DFT results

* In1 Pd2 Rh1 Sc4 (R-3m): r2SCAN ρλ along the worst axis 19.7 ×10⁻¹⁶ Ω m²
* film of orthorhombic GeS(100) on α-Li2O(111): r²SCAN+rVV10 with HSE06 band edges ΔE_v (GeS relative to Li2O) 0.43 eV, ΔE_c (GeS relative to Li2O) -4.55 eV
* Cd1 Mg1 Se2 (P-4m2), (001) in-plane biaxial strain of -1.2%: MACE-MPA-0 (machine-learned potential) elastic strain energy 1.102 meV/atom, average in-plane stress (σ_xx + σ_yy)/2 (tensile > 0) -0.520 GPa
* In1 N1 Ti3 (Pm-3m), Al on the In site, 1 in every 8 substituted: PBEsol substitution energy E_sub -0.30 eV
* Fe1 Ga4 Mn4 Ni4 Ru3 (P-43m), uniaxial strain ε = +1.5% along [111]: PBEsol electronic DOS in a window of about ±0.4 eV centered on the Fermi energy 0.696 states/eV per atom, DOS spin polarization near E_F 49.69 %, highest spin magnetic moment among all atomic sites 3.024 μ_B, elastic strain energy 2.606 meV/atom, uniaxial normal stress (compression negative) 4.494 GPa
* Ca1 Cd1 Fe1 Ga1 O5 (P212121): r²SCAN+U heat of formation -2.12 eV/atom
* Al1 Sb2 Zn1 (I-42d): r²SCAN+rVV10 reflectivity for light of wavelength 450 nm 28 %, reflectivity for light of wavelength 550 nm 14 %, reflectivity for light of wavelength 633 nm 11 %, reflectivity for light of wavelength 650 nm 14 %
* Al5 Ga3 P8 (P3m1): PET-MAD-S 1.6 (machine-learned potential) mean κ_lat (T = 300 K) 46.54 W/m-K, phonon thermal conductivity κ_ph in the plane normal to c at 300 K 55.22 W/m-K, lattice thermal conductivity parallel to c (300 K) 29.19 W/m-K, mean κ_lat of the monoisotopic crystal at T = 300 K 47.37 W/m-K
* Cd1 Se5 Zn4 (I-4m2): r2SCAN F_vib(50 K) 26 meV/atom, F_vib(100 K) 21 meV/atom, F_vib(298 K) -36 meV/atom, F_vib(600 K) -184 meV/atom, F_vib(1000 K) -440 meV/atom
* MgBeTe2 (I-42d): r²SCAN+U bulk modulus K 47 GPa
* Al2 In1 Zr1 (I-4m2): HSE06 electronic DOS in a window of about ±0.2 eV centered on the Fermi energy 0.256 states/eV per atom, avg. Fermi velocity v_F 8.060 10⁵ m/s
* amorphous Si87Mg13 oxynitride with 80% N: r²SCAN+rVV10 (remark: a learned potential made the glass; this method failed its lab check; its conductivities tend to be low) thermal conductivity at 300 K from Allen-Feldman theory 1.31 W/m-K, α(300 K) 0.631 mm²/s
* Cu2 Si1 Te3 (Cc), I on the Te site (site 3 of 3), 1 in every 18 substituted: HSE06 (remark: doubtful: a hybrid seldom loses a moment, so this one has probably kept a false state from its start) total spin moment per cell 0.000 μ_B, highest spin magnetic moment among all atomic sites 0.000 μ_B
* K2AgSbS4 (Pnn2), Si on Sb's site, in the growth that favours it most: r²SCAN+rVV10 with HSE06 band edges (remark: further charges may be stable) formation energy at the VBM for charge state +1 1.11 eV, formation energy at the VBM for charge state 0 0.51 eV, formation energy at the VBM for charge state -1 1.27 eV
* In2 Ni1 (Fddd): r2SCAN a-axis length 5.284 Å, unit-cell parameter b 9.499 Å, unit cell dimension c 17.48 Å, ρ 8.732 g cm⁻³, mean NN distance 2.681 Å, shortest interatomic distance 2.652 Å
* Cu3 Pd7 (C2/m): r2SCAN single-crystal elastic constant C11 256 GPa, single-crystal elastic constant C12 163 GPa, single-crystal elastic constant C13 113 GPa, single-crystal elastic constant C22 217 GPa, single-crystal elastic constant C23 159 GPa, single-crystal elastic constant C33 265 GPa